Computed values

With PET-MAD-S 1.6 (machine-learned potential), we obtain for Mg3ZrRh4 intermetallic [R-3m, No. 166] a lowest Γ-point phonon frequency excluding acoustic modes (imaginary reported as negative) of 116.3 cm⁻¹.

Calculations on beta-WB [Cmcm] (+1.2% uniaxial strain along [010]) with HSE yield a lowest Γ-point phonon frequency excluding acoustic modes (imaginary reported as negative) of 150.5 cm⁻¹.